First-principles data

r²SCAN+rVV10 run on C12H7Cl4NO2S in P-1 finished: electrons per atom (filled shells, C 2p) = 2.7, band centre from the valence band top (filled shells, C 2p) = -4.93 eV, electrons per atom (filled shells, H 1s) = 0.6, band centre from the valence band top (filled shells, H 1s) = -6.09 eV, electrons per atom (filled shells, O 2p) = 4.8, band centre from the valence band top (filled shells, O 2p) = -3.85 eV
r²SCAN + SOC run on Ga2BaH2 in P-3m1 (remark: The undoped crystal's own electrons and holes change the coefficient by 10 μV/K or more up to 10²⁰ per cm³ at 300 K, up to 10²⁰ at 600 K and up to 10²⁰ at 900 K, and the second set's often at heavier doping and lower temperature too. Those values, of which some even have their sign reversed, hang on the overlap, and on giving electrons and holes the same relaxation time. r2SCAN can close a real gap. HSE06 gives these bands no gap) finished: undoped conductivity over relaxation time (300 K) = 28 ×10¹⁸ per Ω m s, undoped conductivity over relaxation time (600 K) = 30 ×10¹⁸ per Ω m s, undoped conductivity over relaxation time (900 K) = 34 ×10¹⁸ per Ω m s